* monoclinic As2 Au1 Si4 (C2/m, no. 12): DFT (r2SCAN) unit cell volume (14 atoms) 270.1 Å³
* monoclinic Cd1 Ga2 Ge1 O6 (C2/c, no. 15): DFT-PBEsol cell volume 511.9 Å³, number of formula units Z 4
* tetragonal Bi1 Cr1 Pt6 (P4/mmm, no. 123): PET-OMat-S (machine-learned potential) unit cell volume (8 atoms) 132.8 Å³, volume per atom 16.60 Å³
* wurtzite CdTe (P63mc): DFT-PBEsol unit cell volume 137.2 Å³, number of atoms in the cell 4, volume per atom 34.31 Å³
* orthorhombic Ag2 Al6 Ni1 Ru1 (Amm2, no. 38): PET-OMat-S (machine-learned potential) cell volume 298.5 Å³, number of atoms in the cell 20
* α-silver gallium oxide: PET-OMAD-S+D3(BJ) (machine-learned potential) conventional cell volume (hexagonal axes, 12 atoms) 140.1 Å³, volume per atom 11.67 Å³
* YPd2Si (P63/mmc): DFT-PBEsol conventional cell volume 140.6 Å³, number of atoms in the cell 8
* Sr2RhZrO6 (C2/m): DFT (r2SCAN) unit cell volume 258.6 Å³, number of atoms in the cell 20
* Pd2Be3B (P63/mmc): DFT (r2SCAN) volume of the conventional unit cell (Z = 2) 114.7 Å³
* tetragonal Ba2 Ca5 Ir3 N8 (P4mm, no. 99): DFT (r2SCAN) unit cell volume (18 atoms) 318.2 Å³, volume per atom 17.68 Å³
* body-centered cubic nickel: DFT (LDA) unit cell volume (2 atoms) 20.16 Å³
* Ti3TlN (Pm-3m): DFT-PBEsol volume of the unit cell (Z = 1) 71.96 Å³